Task: estimate the PBE result for AlCo₂Ti (P4/mmm).
Answer: unit cell volume 49.96 Å³ and number of formula units Z 1

Task: estimate the r2SCAN result for InPd₂Zr₂ (P4₂/mnm).
Answer: unit cell volume 385.2 Å³ and number of atoms in the cell 20

Task: estimate the LDA result for MgCdO2 (R-3m).
Answer: unit cell volume (hexagonal axes, 12 atoms) 130.0 Å³

Q: What does r2SCAN give for C₃P₃Ta₂Ti₄ (C2/c)?
A: The unit cell volume is 617.3 Å³ and the number of atoms in the cell is 48.

Q: What does r2SCAN+rVV10 give for Br₂HTh (R3m)?
A: The unit cell volume (hexagonal axes) is 291.6 Å³ and the number of formula units Z is 3.

Task: estimate the LDA result for GePb (F4̄3m).
Answer: unit cell volume (Z = 4) 245.1 Å³

Task: estimate the r2SCAN0 result for NbO₃Rb (R3m).
Answer: unit cell volume (hexagonal axes, Z = 3) 201.3 Å³

Task: estimate the r2SCAN result for NaBa2BiH2 (Pnma).
Answer: unit cell volume 727.2 Å³, number of atoms in the cell 24 and volume per atom 30.30 Å³

Task: estimate the PET-OMat-S (machine-learned potential) result for CuSe₂Y (P2/m).
Answer: unit cell volume (8 atoms) 186.4 Å³ and volume per atom 23.30 Å³

Task: estimate the r2SCAN result for GdH₉C₆O₉ (P2₁).
Answer: unit cell volume (50 atoms) 490.0 Å³

Task: estimate the r2SCAN+rVV10 result for LiSe₈V₆ (P1).
Answer: unit cell volume 301.9 Å³, number of atoms in the cell 15 and volume per atom 20.13 Å³

Task: estimate the r2SCAN result for Al₃As₃GaP (Cm).
Answer: unit cell volume 355.6 Å³ and number of formula units Z 2

Task: estimate the vdW-DF-cx result for LiO₆SbTe (R3).
Answer: unit cell volume (hexagonal axes) 352.4 Å³ and number of atoms in the cell 27

Task: estimate the SevenNet-0 (machine-learned potential) result for ordered CsInBr₁.₅Cl₁.₅ (Fmm2).
Answer: unit cell volume (40 atoms) 1504 Å³

Q: What does SCAN give for InN₄Sc₃ (P4̄3m)?
A: The unit cell volume is 117.6 Å³ and the number of formula units Z is 1.

Task: estimate the LDA result for wurtzite-derived Mg₂N₃P.
Answer: unit cell volume (Z = 4) 253.3 Å³

Q: What does PBEsol give for W6Ir5Pt (Pmm2)?
A: The unit cell volume (Z = 1) is 177.0 Å³ and the volume per atom is 14.75 Å³.

Q: What does r2SCAN give for Ag₂Ni₂Pt₃ (I4/mmm)?
A: The unit cell volume (Z = 2) is 203.6 Å³.

Task: estimate the PBEsol result for As₃BiCd₄K₂Na₂ (I4mm).
Answer: unit cell volume 642.2 Å³ and number of atoms in the cell 24

Q: What does r2SCAN+rVV10 give for La2ZnSb4 (P-4m2)?
A: The unit cell volume (7 atoms) is 199.0 Å³.

Q: What does HSE06 give for ordered Sr₀.₂₅Ca₀.₇₅Se (Imma)?
A: The unit cell volume (32 atoms) is 878.9 Å³.

Task: estimate the r2SCAN+rVV10 result for Rb2CdBr2Cl2 (I4/mmm).
Answer: unit cell volume (Z = 2) 453.7 Å³

Q: What does r2SCAN give for SrSi6N8 (Pmn21)?
A: The unit cell volume is 357.9 Å³ and the number of atoms in the cell is 30.

Task: estimate the r2SCAN+rVV10 result for Cl₄IrN₂ (P1̄).
Answer: unit cell volume (7 atoms) 152.2 Å³

Task: estimate the SevenNet-l3i5 (machine-learned potential) result for EuF2 (Fm-3m).
Answer: unit cell volume (12 atoms) 203.1 Å³ and volume per atom 16.93 Å³

Task: estimate the r2SCAN result for Bi₃NiSc₅ (P6₃/mcm).
Answer: unit cell volume (18 atoms) 402.7 Å³ and volume per atom 22.37 Å³

Task: estimate the PBE+D3(BJ) result for HfS₂Se₂Ta (P2/m).
Answer: unit cell volume (Z = 1) 126.8 Å³

Q: What does r2SCAN give for yuanjiangite (AuSn)?
A: The unit cell volume is 92.16 Å³ and the number of formula units Z is 2.

Task: estimate the HSE06 result for Al₃PdSr (I4mm).
Answer: unit cell volume (10 atoms) 209.4 Å³

Task: estimate the r2SCAN result for C₄CuK₃ (Ibam).
Answer: unit cell volume (32 atoms) 759.7 Å³ and volume per atom 23.74 Å³

Task: estimate the PBE result for AsCuV₄ (P4/mcc).
Answer: unit cell volume 165.6 Å³ and number of formula units Z 2

Task: estimate the PBEsol result for SrAgFeO3 (P2/m).
Answer: unit cell volume 173.7 Å³ and number of formula units Z 2